compound  space group  case  method  remark  result
K₂NpPuSe₄  P2/m  -  r²SCAN+rVV10  -  effective mass of electrons along the crystallographic b axis 3.5 m₀; electron mass 2° off the a-axis 42 m₀
amorphous La36Ge9Te55 oxide  -  -  r²SCAN+rVV10  a learned potential made the glass  specific heat capacity in the harmonic approximation at 100 K 0.187 J/g·K; specific heat capacity in the harmonic approximation at 150 K 0.253 J/g·K; specific heat capacity in the harmonic approximation at 200 K 0.299 J/g·K; specific heat capacity in the harmonic approximation at 250 K 0.334 J/g·K; specific heat capacity in the harmonic approximation at 300 K 0.359 J/g·K; specific heat capacity in the harmonic approximation at 400 K 0.391 J/g·K
CdNbAu₂  P4/mmm  -  r2SCAN meta-GGA  -  near-Fermi-level density of states (DOS, window half-width ≈ 0.2 eV) 0.602 states/eV per atom; ⟨vF⟩ 6.142 10⁵ m/s
CsScInTe₃  P2₁/m  -  r²SCAN+rVV10  -  average volume of cesium atoms by Bader partitioning 38.9 Å³; average volume of scandium atoms by Bader partitioning 11.8 Å³; average volume of indium atoms by Bader partitioning 25.8 Å³; average volume of tellurium atoms by Bader partitioning 46.0 Å³
CrCo6Ga5  Cmmm  -  r2SCAN meta-GGA  -  density 8.96 g/cm3; formation energy ΔEcp relative to the most competing phases 20 meV per atom; E_coh 3.97 eV per atom; electronic density of states at the Fermi level N(EF) 0.41 per eV per atom
SnGe(100) slab  F4̄3m  -  r2SCAN meta-GGA  -  r²SCAN adsorption energy E_ads of molecularly adsorbed NH₃ -0.98 eV
La₄SnGe  P2₁/m  -  r2SCAN meta-GGA  -  Fermi-level DOS including spin-orbit effects 0.78 per eV per atom
Ca₂TaSbO₇  Imma  -  HSE06 hybrid DFT  -  calculated VBM–CBM gap 5.05 eV
Sr₂GeSe₂S₂  Ama2  evaluated at temperature T = 300 K  r²SCAN+rVV10  -  cubic-to-harmonic force ratio in percent at classical thermal displacements 18; percentage contribution of four-phonon processes to the scattering of heat-carrying phonons 10; tunnelling contribution as a percentage of thermal conductivity 12
ScNi₂Al₅  Immm  -  r2SCAN meta-GGA  -  average Sc Bader charge 1.60 e; average Ni Bader charge -3.91 e; average Al Bader charge 1.24 e
Ag₅Si₂S₇  Cc  -  r2SCAN meta-GGA  -  distance between the nearest silicon and sulfur atoms 2.10 Å; distance between the nearest silver and sulfur atoms 2.48 Å
BaAuInGa₂  Imm2  -  r2SCAN meta-GGA  -  5p-projected electron count per In site in the occupied bands 2.2; mean energy of the filled indium 5p states measured from the Fermi level -3.16 eV; 4s-projected electron count per Ga site in the occupied bands 1.3; mean energy of the filled gallium 4s states measured from the Fermi level -5.94 eV; 4p-projected electron count per Ga site in the occupied bands 2.3; mean energy of the filled gallium 4p states measured from the Fermi level -2.80 eV
SiCl₃  R3̄  at a pressure of 1.5 GPa  HSE06+BSE  -  binding energy of the first direct exciton 1.695 eV; lowest bright exciton energy 4.745 eV; absorption edge at α = 10 μm⁻¹ 4.875 eV; R at 589 nm 9.103 %; n(589 nm) 1.864
TaCo₂Zn  Fm3̄m  -  r²SCAN + spin-orbit coupling  -  m_orb(Co) for M ∥ c 0.064 Bohr magnetons; orbital moment of Co for a-axis magnetisation 0.059 Bohr magnetons
cubic VN(100)/cubic TiN(100)  -  -  r²SCAN+rVV10  -  W_sep 3.63 J/m²; shortest nearest-neighbour distance across the interface 2.05 Å; Φ(film) − Φ(substrate) 0.86 eV
Pd₆Zn₅  Immm  -  r2SCAN meta-GGA  -  average Pd Bader charge -0.40 e; average Zn Bader charge 0.47 e
Fr₂LiCeBr₆  Fm3̄m  -  r²SCAN+U  -  spin splitting between the valence band edges 1.31 eV; E_CBM(opposite spin) − E_CBM 0.89 eV
HfPd₃In₂  Cmmm  -  r2SCAN meta-GGA  -  wavelength of the dip in R(λ) 420 nm; R at the reflectance dip 40 %
orthorhombic TiGe₂(111)/orthorhombic Sc₂Te₃(001)  -  -  r²SCAN+rVV10  -  shortest nearest-neighbour distance across the interface 2.66 Å; interface dipole barrier -0.15 eV
AgInSnSe₄  I4̄  -  r²SCAN+rVV10  -  square root of the c-axis mean-square displacement (MSD) of Se at 298 K 0.127 Å; rms displacement of Se perpendicular to c at 298 K 0.125 Å
Zr2P4O11F6  P21/m  (001) surface  r²SCAN+rVV10  -  surface IP 8.17 eV
Nb2MnC2  P-3m1  -  r2SCAN meta-GGA  -  magnetic moment per atom 0.57 μ_B/atom
SrCu2P  I-4m2  -  optB88-vdW  -  near-Fermi-level density of states (DOS, window half-width ≈ 0.2 eV) 0.506 states/eV per atom; ⟨vF⟩ 3.742 10⁵ m/s
Cr2Pd9Cu  P4/mmm  -  r2SCAN meta-GGA  -  distance between the nearest palladium and copper atoms 2.72 Å; dNN(Pd–Pd) 2.72 Å; distance between the nearest chromium and palladium atoms 2.74 Å